{"formula": "hexagonal ordered InTe0.5Se0.5", "sg": "P6_3mc", "case": "two-dimensional structure, thickness of 2 layers", "xc": "r²SCAN+D3(BJ)", "remark": "doubtful", "surface IP [eV]": 5.84}